BEEF-vdW gives NiPt5Fe6 (space group Immm, no. 71) (under biaxial strain of +2% in the (100) plane) a density of states within about 0.4 eV of the Fermi energy of 0.727 states/eV per atom, a spin polarization near the Fermi level of -40.54 % and a maximum site-projected spin moment of 2.859 Bohr magnetons. HSEsol predicts that a substitutional Mn impurity at the Ir site (Mn_Ir) in NiIr4 (space group C2/m, no. 12) (1 out of 24) has a density of states within about 0.4 eV of the Fermi energy of 0.593 states/eV per atom, a spin polarization near the Fermi level of -8.00 %, a total magnetization of the cell of 12.61 Bohr magnetons and a maximum site-projected spin moment of 3.880 Bohr magnetons. DFT-LDA gives the neutral Ga self-interstitial (Ga_i) in GaCo2Ge2 (space group P-3m1, no. 164) (supercell size: 30 atoms) a density of states within about 0.4 eV of the Fermi energy of 0.387 states/eV per atom. optB88-vdW predicts that a substitutional Pb impurity at the Sn site (Pb_Sn) (site 1 of 2) in Sn5Mg2 (space group P4/mbm, no. 127) (10% Pb doping) (remark: doubtful) has a density of states within about 0.4 eV of the Fermi energy of 0.463 states/eV per atom. LDA (VWN) predicts that Mg2YSiGe (space group Cmmm) (1 + 1 superlattice) has a density of states within about 0.4 eV of the Fermi energy of 0.430 states/eV per atom. DFT-LDA predicts that O substituting for P in La8As3P3N (space group R-3m) (1 in 6) has a density of states within about 0.4 eV of the Fermi energy of 0.542 states/eV per atom. TM gives a substitutional Mn impurity at the Cu site (Mn_Cu) in CuYBC (space group P4/nmm, no. 129) (1 out of 8) a density of states within about 0.4 eV of the Fermi energy of 0.291 states/eV per atom. optB88-vdW gives Sn3TiS7Te (space group P3m1, no. 156) a density of states within about 0.4 eV of the Fermi energy of 0.293 states/eV per atom. r²SCAN+SOC predicts that Pt6HfY (space group P4/mmm, no. 123) has a density of states within about 0.4 eV of the Fermi energy of 0.492 states/eV per atom. DFT (PBEsol) predicts that MoCr2WZr2 (space group C2/m, no. 12) has a density of states within about 0.4 eV of the Fermi energy of 0.723 states/eV per atom and a Zr2WMo3–Zr2WCr3 mixing energy (R-3m endmembers as reference) of 9.193 meV per atom. hybrid DFT (HSE06) gives NiZrGe (space group Pnma, no. 62) a density of states within about 0.4 eV of the Fermi energy of 0.224 states/eV per atom. DFT (r2SCAN) predicts that neutral O in an interstitial position (O_i) in Al7Ti (space group Fm-3m, no. 225) (supercell size: 32 atoms) has a density of states within about 0.4 eV of the Fermi energy of 0.504 states/eV per atom.